Task: estimate the DFT-r2SCAN result for monoclinic NbW4 (space group C2/m).
Answer: E_form 0.0 eV atom⁻¹

Task: estimate the DFT-r2SCAN result for PtAu2Sn4 (space group C2/m).
Answer: E_form -0.2 eV atom⁻¹

Q: What does DFT (LDA) give for rhombohedral Sc2Se3 (space group R-3)?
A: The E_form is -1.7 eV atom⁻¹.

Q: What does r²SCAN, corrected for spin-orbit coupling give for fluorite-type AuGa2?
A: The E_form is -0.3 eV atom⁻¹.

Q: What does r²SCAN+rVV10 give for orthorhombic Zn3GaAsS3 (space group Pmm2)?
A: The E_form is -0.8 eV atom⁻¹.

Q: What does vdW-DF3-opt2 give for spinel CuRh2S4 (space group Fd-3m)?
A: The E_form is -0.5 eV atom⁻¹.

Q: What does BEEF-vdW give for orthorhombic Y2PtZn (space group Amm2)?
A: The E_form is -0.8 eV atom⁻¹.

Q: What does DFT-r2SCAN give for tetragonal Ti4AgZn (space group P4/mmm)?
A: The E_form is -0.1 eV atom⁻¹.

Q: What does DFT-r2SCAN give for antiperovskite Co3PdN?
A: The E_form is 0.0 eV atom⁻¹.

Task: estimate the HSE06+D3 result for Mo3N2 (space group R-3m).
Answer: E_form -0.4 eV atom⁻¹

Q: What does DFT-r2SCAN give for tetragonal LaCu2InSn (space group P4/nmm)?
A: The E_form is -0.5 eV atom⁻¹.

Q: What does r²SCAN+rVV10 give for CaGdCuTe3 (space group Cmcm)?
A: The E_form is -1.3 eV atom⁻¹.

Task: estimate the DFT-r2SCAN result for tetragonal Ca2La4PdPt5 (space group I4/mmm).
Answer: E_form -1.0 eV atom⁻¹

Task: estimate the DFT-r2SCAN result for monoclinic Na3BS3 (space group C2/c).
Answer: E_form -1.1 eV atom⁻¹

Task: estimate the DFT-r2SCAN result for tetragonal VCr3Si8 (space group P4/mmm).
Answer: E_form -0.3 eV atom⁻¹

Q: What does r²SCAN+rVV10 give for tetragonal SrBr2F8 (space group I-4)?
A: The E_form is -1.9 eV atom⁻¹.

Q: What does PBE0 give for NdVO4 (space group I41/amd)?
A: The E_form is -3.1 eV atom⁻¹.

Q: What does DFT-r2SCAN give for LaNd5N6 (space group C2/m)?
A: The E_form is -1.6 eV atom⁻¹.

Q: What does SCAN give for tetragonal Ca2MgSi2O7 (space group P-421m) (remark: doubtful: it includes the strain energy of another functional's geometry)?
A: The E_form is -3.3 eV atom⁻¹.
Experimentally, it has a formation enthalpy of -3864.8 kJ/mol (akermanite, 298.15 K).

Q: What does DFT-r2SCAN give for SrTa4O11 (space group P6322)?
A: The E_form is -3.2 eV atom⁻¹.

Q: What does r²SCAN+rVV10 give for triclinic CuCdCl4·4H2O (space group P-1)?
A: The E_form is -1.1 eV atom⁻¹.

Q: What does DFT-r2SCAN give for trigonal Hf3Zr3CN (space group P3) (SL with (m, n) = (1, 1))?
A: The E_form is -0.8 eV atom⁻¹.

Task: estimate the optPBE-vdW result for orthorhombic Cs4Pd2Te3Se (space group Cmc21) (Cm ordering, 50% unlike pairs) (remark: doubtful: it includes the strain energy of another functional's geometry).
Answer: E_form -0.9 eV atom⁻¹

Task: estimate the r²SCAN+U result for orthorhombic SrPbMn2Si2O9 (space group Pca21).
Answer: E_form -2.6 eV atom⁻¹